DFT results

DFT-r2SCAN gives Ti₆SnGePt in P6̄ a unit-cell volume of 155.6 Å³, a number of atoms in the cell of 9 and a volume per atom of 17.28 Å³. PET-OMat-S (machine-learned potential) predicts that PdCo₃Si₈ in Pmmm has a unit-cell volume of 163.0 Å³ and a number of atoms in the cell of 12. r²SCAN+rVV10 gives cesium manganese ferrocyanide in Fm3̄m a unit-cell volume (64 atoms) of 1137 Å³. DFT-PBEsol predicts that RbLiI2O6 in Pm has a unit-cell volume (10 atoms) of 185.0 Å³. MS2 gives potassium metaborate in R3̄c a unit-cell volume (hexagonal axes) of 1028 Å³ and a number of atoms in the cell of 72. DFT-PBEsol predicts that SnCu₂Ag in I4̄m2 has a unit-cell volume (8 atoms) of 122.5 Å³ and a volume per atom of 15.32 Å³. DFT-r2SCAN gives Ni₆MnAs in P4/mmm a unit-cell volume of 89.76 Å³ and a number of atoms in the cell of 8. r²SCAN+rVV10 predicts that Be₄CdTe₅ in I4̄ has a unit-cell volume (20 atoms) of 489.0 Å³. HISS predicts that Ge6SiC in P3m1 has a unit-cell volume of 154.7 Å³, a number of formula units Z of 1 and a volume per atom of 19.33 Å³. DFT-PBEsol gives PdCoSi in F4̄3m a unit-cell volume (12 atoms) of 161.7 Å³ and a volume per atom of 13.47 Å³. DFT-PBEsol predicts that D022 Ga₃Ta has a unit-cell volume (Z = 2) of 124.5 Å³. LAK predicts that MgLi₄P₂ in R3m has a unit-cell volume (hexagonal axes, 21 atoms) of 316.7 Å³. DFT-r2SCAN gives ScRbSe₂ in R3m a unit-cell volume (hexagonal axes) of 332.1 Å³ and a number of formula units Z of 3. DFT-PBEsol predicts that Cs2RbTl3I6 in C2/m has a unit-cell volume (Z = 2) of 1123 Å³. DFT-r2SCAN gives Ba2SrRu3O9 in R-3m a unit-cell volume (hexagonal axes, Z = 3) of 604.5 Å³. DFT-r2SCAN gives Ti4AuZnC2 in P-6m2 a unit-cell volume (8 atoms) of 110.0 Å³. PBE+D3(BJ) gives indium antimonide in P4/nmm a unit-cell volume (Z = 2) of 110.3 Å³. EAM (force field) predicts that CuAl in Cmcm (remark: doubtful: it relaxed to a cell whose proportions differ from the given one's by over 8%) has a unit-cell volume of 101.8 Å³ and a number of atoms in the cell of 8. r²SCAN+U gives Fe₂NaF₆ in P312 a unit-cell volume (9 atoms) of 117.2 Å³. DFT-PBE gives Co₃RuGe₂Si₂ in Cm a unit-cell volume of 213.1 Å³, a number of formula units Z of 2 and a volume per atom of 13.32 Å³. PET-OMat-S (machine-learned potential) predicts that AlRuVTa in F4̄3m has a unit-cell volume of 243.4 Å³ and a number of formula units Z of 4. DFT-HSE06 gives rubidium lead trichloride in R3̄ a unit-cell volume (hexagonal axes, 30 atoms) of 1117 Å³ and a volume per atom of 37.22 Å³. DFT (LDA) predicts that diamond-cubic germanium has a unit-cell volume of 178.7 Å³ and a number of atoms in the cell of 8. DFT-HSE06 predicts that Sr3As2 in P-3m1 (remark: doubtful: it relaxed to a cell whose proportions differ from the given one's by over 8%) has a unit-cell volume (5 atoms) of 168.7 Å³.